Computed values

r²SCAN+U run on Cu2Ta4O11 (C2221) finished: volume of the unit cell (68 atoms) = 836.4 Å³, volume per atom = 12.30 Å³
r2SCAN run on BeK2Rb2As2 (R-3m, No. 166) finished: volume of the conventional unit cell (hexagonal axes) = 769.0 Å³, number of atoms in the cell = 21
SevenNet-0 (machine-learned potential) run on Pb2KCs3O6 (Pm, No. 6) finished: unit cell volume = 273.7 Å³, number of formula units Z = 1, volume per atom = 22.81 Å³
PET-OMat-S (machine-learned potential) run on Na5RbAs2 (Immm, No. 71) finished: volume of the unit cell = 524.5 Å³, number of formula units Z = 2, volume per atom = 32.78 Å³
r²SCAN+D3(BJ) run on SnSTe (P63mc) finished: unit cell volume (Z = 2) = 157.9 Å³
r2SCAN run on SnMgNa2 (F-43m, No. 216) finished: volume of the conventional unit cell (16 atoms) = 386.7 Å³
r2SCAN run on TcMg2LiN4 (Pnma, No. 62) finished: cell volume (Z = 4) = 407.0 Å³
MACE-MPA-0+D3(BJ) (machine-learned potential) run on Li2NaRbCl6 (Pmm2, No. 25) (remark: doubtful: it relaxed to a cell whose proportions differ from the given one's by over 8%) finished: unit cell volume (10 atoms) = 236.1 Å³, volume per atom = 23.61 Å³
PBEsol run on Fe5Co2 (C2/m) finished: unit-cell volume = 153.9 Å³, number of formula units Z = 2
PBEsol run on ilmenite-type sodium niobium oxide (R-3, No. 148) finished: cell volume V (hexagonal axes, Z = 6) = 384.2 Å³, volume per atom = 12.81 Å³
r2SCAN run on Ga2ZnCu2S5 (C2, No. 5) finished: unit cell volume (Z = 4) = 750.8 Å³
r2SCAN run on rock-salt RbBr (Fm-3m) finished: cell volume = 332.2 Å³, number of formula units Z = 4
PBEsol run on ZrOSe (P4/nmm, No. 129) finished: cell volume V (Z = 2) = 87.76 Å³
PET-MAD-S 1.6 (machine-learned potential) run on Ag2B (P42/mnm, No. 136) finished: volume of the conventional unit cell (Z = 2) = 92.14 Å³, volume per atom = 15.36 Å³
r2SCAN run on InLi3SiTeSe4 (P21, No. 4) finished: cell volume (Z = 2) = 515.0 Å³, volume per atom = 25.75 Å³
r2SCAN run on Re2NdSi2 (I4/mmm, No. 139) finished: cell volume (Z = 2) = 177.0 Å³
SevenNet-l3i5 (machine-learned potential) run on dipotassium disulfide (P-62m, No. 189) finished: cell volume V (12 atoms) = 379.1 Å³
r2SCAN run on wurtzite aluminium phosphide (P63mc, No. 186) finished: cell volume = 81.98 Å³, number of formula units Z = 2
HSE06 run on MgAl2Se4 (I-4) finished: unit cell volume = 357.7 Å³, number of formula units Z = 2, volume per atom = 25.55 Å³
PBEsol run on Al3AuPd2 (P4/mmm, No. 123) finished: unit cell volume (6 atoms) = 87.94 Å³
PBEsol run on hexagonal close-packed zinc finished: conventional cell volume (2 atoms) = 28.29 Å³, volume per atom = 14.14 Å³
r2SCAN run on Ag8Cu8Hg8Ge7MoS32 (I-4, No. 82) finished: cell volume V = 2748 Å³, number of formula units Z = 2
r2SCAN run on Tl18MgNa14K6 (Pm-3, No. 200) finished: volume of the unit cell = 1193 Å³, number of formula units Z = 1
r2SCAN run on Al9Zn4Y11 (Cmmm, No. 65) finished: unit cell volume (Z = 2) = 1083 Å³
rVV10 run on diphosphorus trisulfide (P-1, No. 2) finished: unit cell volume = 468.5 Å³, number of atoms in the cell = 20, volume per atom = 23.43 Å³
PBEsol run on Cd12Mo (Im-3, No. 204) finished: unit cell volume = 534.9 Å³, number of atoms in the cell = 26
MACE-MPA-0 (machine-learned potential) run on LuNbO4 (P21) finished: unit-cell volume = 144.1 Å³, number of atoms in the cell = 12
r²SCAN+SOC run on ZrRb2Cl4Br2 (C2/m, No. 12) finished: unit cell volume = 567.3 Å³, number of formula units Z = 2
r²SCAN+rVV10 run on MnZnSe2 (P-4m2) (remark: not the ground state) finished: cell volume (Z = 1) = 92.26 Å³
PET-MAD-S 1.6 (machine-learned potential) run on Si3Ge (C2/m, No. 12) finished: cell volume = 332.4 Å³, number of formula units Z = 4, volume per atom = 20.77 Å³
SevenNet-0 (machine-learned potential) run on gold (Fm-3m, No. 225) finished: cell volume = 72.58 Å³, number of atoms in the cell = 4
CHGNet 0.3.0 (machine-learned potential) run on GeSi3C3Sn (Pm, No. 6) finished: unit-cell volume = 112.4 Å³, number of formula units Z = 1